Crystal  Symmetry  Method  Remark  Result
InBiSb6Te12  Pm, no. 6  PBE+D3(BJ)  -  unit cell volume 629.8 Å³; number of formula units Z 1
MgBe2Se3  Cc  HSE  -  unit cell volume (24 atoms) 475.7 Å³
La2MgMnNi8  I-42d, no. 122  r²SCAN  -  unit cell volume 701.8 Å³; number of formula units Z 4
Tl2HfCl4I2  C2/m, no. 12  r²SCAN  -  unit cell volume (18 atoms) 593.8 Å³
LaGd2In  P4/mmm, no. 123  HSE  not the ground state  unit cell volume 127.8 Å³; number of formula units Z 1
CoNi2Cu  R-3m, no. 166  PET-OMat-S (machine-learned potential)  -  unit cell volume (hexagonal axes, Z = 3) 132.1 Å³
LaPdZnGa2  F222, no. 22  HSE  -  unit cell volume (20 atoms) 396.7 Å³; volume per atom 19.83 Å³
Fe9(OH)27·5H2O  P1, no. 1  r²SCAN+U+rVV10  -  unit cell volume (78 atoms) 623.2 Å³; volume per atom 7.990 Å³
Al5PAs2Sb2  Cm, no. 8  GGA-PBE  -  unit cell volume (20 atoms) 507.3 Å³; volume per atom 25.36 Å³
HfRuRhIn  P-43m, no. 215  GGA-PBEsol  -  unit cell volume (Z = 4) 259.4 Å³; volume per atom 16.21 Å³
CdScPS  R3m, no. 160  B3LYP  -  unit cell volume (hexagonal axes, Z = 3) 319.7 Å³
Ba2ZrTiO6  Fm-3m, no. 225  GGA-PBE  -  unit cell volume 563.7 Å³; number of formula units Z 4
TaNbN2  Imm2, no. 44  GGA-PBEsol  -  unit cell volume 85.12 Å³; number of formula units Z 2
Hg2InBi5  Cm, no. 8  r²SCAN+rVV10  -  unit cell volume 481.3 Å³; number of formula units Z 2
Gd4BiO4Br  P42/mmc, no. 131  r²SCAN+rVV10  -  unit cell volume 785.6 Å³; number of atoms in the cell 40
Nb5W2  R-3m  GGA-PBEsol  -  unit cell volume (hexagonal axes) 354.9 Å³; number of formula units Z 3
NaTaS3  R3c  r²SCAN  -  unit cell volume (hexagonal axes) 639.7 Å³; number of formula units Z 6; volume per atom 21.32 Å³
Hg  P6/mmm, no. 191  optB88-vdW  -  unit cell volume 88.24 Å³; number of atoms in the cell 3
BiSbAs2  Pmc21, no. 26  r²SCAN+rVV10  -  unit cell volume (8 atoms) 222.7 Å³
Rh3Ni  P63/mmc, no. 194  PET-OMat-S (machine-learned potential)  -  unit cell volume 107.2 Å³; number of atoms in the cell 8; volume per atom 13.40 Å³
RbH2PO4  I-42d  BLYP  -  unit cell volume (Z = 4) 455.0 Å³
Y2Mg3P4  P63mc, no. 186  r²SCAN  -  unit cell volume (Z = 2) 401.8 Å³; volume per atom 22.32 Å³
SrAlGeH  P3m1, no. 156  GGA-PBE  -  unit cell volume 78.91 Å³; number of formula units Z 1
Fe2Ru3Ga  P4/mmm, no. 123  r²SCAN  -  unit cell volume 79.08 Å³; number of formula units Z 1